DFT results

compound; symmetry; theory; result
Ba6SrMg5; Immm, #71; DFT-r2SCAN; "minimum Ba–Mg interatomic distance 3.74 Å; minimum Ba–Sr interatomic distance 4.02 Å"
NiCrN2; I-42d, #122; DFT-r2SCAN; "minimum Cr–N interatomic distance 1.83 Å; minimum Ni–N interatomic distance 1.94 Å"
HfVCl6; P-31c; r²SCAN+U+rVV10; "minimum Hf–Cl interatomic distance 2.46 Å; minimum V–Cl interatomic distance 2.49 Å"
C6H13ClN2; Cmc21, #36; r²SCAN+rVV10; "minimum H–N interatomic distance 1.06 Å; minimum C–H interatomic distance 1.09 Å; minimum C–N interatomic distance 1.47 Å; minimum H–Cl interatomic distance 2.01 Å"
Ba6PdP2N; P21/c, #14; r²SCAN+rVV10; "minimum Ba–N interatomic distance 2.71 Å; minimum Ba–Pd interatomic distance 3.11 Å; minimum Ba–P interatomic distance 3.20 Å"
Cs3CdPu2S6; C2/m, #12; r²SCAN+rVV10; "minimum Pu–S interatomic distance 2.76 Å; minimum Cd–S interatomic distance 2.77 Å; minimum Cs–S interatomic distance 3.46 Å"
Cs3TiTe3; C2/m, #12; r²SCAN+rVV10; "minimum Ti–Te interatomic distance 2.65 Å; minimum Cs–Te interatomic distance 3.69 Å"
Sr4MgIn3; R-3m, #166; DFT-r2SCAN; "minimum Sr–In interatomic distance 3.46 Å; minimum Sr–Mg interatomic distance 3.56 Å"
Sr3Ni4As4; Immm, #71; DFT-r2SCAN; "minimum Ni–As interatomic distance 2.31 Å; minimum Sr–As interatomic distance 3.11 Å; minimum Sr–Ni interatomic distance 3.14 Å"
Sc5Zr4; I4/mmm, #139; DFT-r2SCAN; "closest Sc–Sc contact distance 3.18 Å; minimum Sc–Zr interatomic distance 3.20 Å"
LaZnAl; Imma; DFT-r2SCAN; "closest Zn–Zn contact distance 2.82 Å; minimum Zn–Al interatomic distance 2.84 Å; minimum La–Al interatomic distance 3.29 Å"
Na4LiBr5; C2/m; r²SCAN+rVV10; "minimum Li–Br interatomic distance 2.81 Å; minimum Na–Br interatomic distance 2.91 Å"
CaCoC; P-1, #2; DFT-r2SCAN; "minimum Co–C interatomic distance 1.82 Å; minimum Ca–C interatomic distance 2.53 Å"
Ni2Ir; C2/m, #12; DFT-r2SCAN; "minimum Ni–Ir interatomic distance 2.53 Å; closest Ni–Ni contact distance 2.53 Å"
Ni5SnAs; P4/mmm, #123; DFT-r2SCAN; "minimum Ni–As interatomic distance 2.32 Å; closest Ni–Ni contact distance 2.61 Å; minimum Ni–Sn interatomic distance 2.61 Å"
Cd3In4Cl10; I4/mmm, #139; r²SCAN+rVV10; "minimum Cd–Cl interatomic distance 2.54 Å; minimum In–Cl interatomic distance 2.98 Å"